formula, space group, theory, result
Mn3In2Br8, "C2/m, monoclinic", r²SCAN+U+rVV10, largest spin moment within a sphere 4.54 μB
VPt14Zn, "P4/mmm, tetragonal", DFT-r2SCAN, largest spin moment within a sphere 1.07 μB
Ba2CuUO6, "I4/mmm, tetragonal", r²SCAN+U, largest spin moment within a sphere 0.69 μB
Rb3PtO2, Pnnm, r²SCAN+rVV10, largest spin moment within a sphere 0.40 μB; best other order less best altermagnet -0.7 meV per magnetic atom
Y6CrSi2S14, "P1, triclinic", DFT-r2SCAN, largest spin moment within a sphere 3.29 μB
CaMnMo2O8, I-4m2, r²SCAN+U, largest spin moment within a sphere 4.36 μB
Sr2CoGe2, "C2/m, monoclinic", DFT-r2SCAN, largest spin moment within a sphere 1.62 μB
Ba2ZnPaS5, "Cmc21, orthorhombic", r²SCAN+rVV10, largest spin moment within a sphere 0.90 μB